Compound  Space group  Method  Remark  Net moment [μB per formula unit]
BaTi6O12  I4/m  r2SCAN+U  the magnetic order is undecided  2.00
Ga2Ti5N3  R-3m  r²SCAN  -  0.00
FePt2Ni  I4/mmm  TM  -  4.48
LiGe2As2  R-3m  rev-vdW-DF2  -  0.00
olivine-type Mg2SnSe4  -  r2SCAN+rVV10  -  0.00
FeGe2  Fm-3m  r²SCAN  -  0.00
AgC2Sb  Immm  r2SCAN+rVV10  -  0.00
UAgSb2  P4/nmm  HISS  another spin order may be lower  2.26
NaLiCuOF2  P2_1/m  r²SCAN  -  0.00
Li2FeRhO4  Imma  r2SCAN+U  -  0.00
LuFeNO  P4/mmm  DFT-LDA  another spin order may be lower  3.68
GdGaGe  P3m1  r²SCAN  -  0.00
TiNbAl  P6_3/mmc  r²SCAN  -  0.00
K2CoSiO4  I-4  r²SCAN  the magnetic order is undecided  0.00
NbSe2  Fd-3m  r²SCAN  -  0.00
Mn2FeCuSb2  R3m  GGA-PBE  another spin order may be lower  7.00
AuPS4  C2  optB86b-vdW  -  0.00
RaB2O4  R-3  r2SCAN+rVV10  -  0.00
ScMnCo  Imma  r²SCAN  -  3.65
K2CuPu3O12  P-1  r2SCAN+U  -  5.00
MgMo2Se4  Fd-3m  HSE  not the ground state  6.00
NaCl-type NdN  -  r2SCAN+rVV10  4f moments left out  0.00
MnPb3S2Te2  R-3m  Hartree-Fock  another spin order may be lower  5.00
Cs2Pb2Te3  I2_13  r²SCAN  -  0.00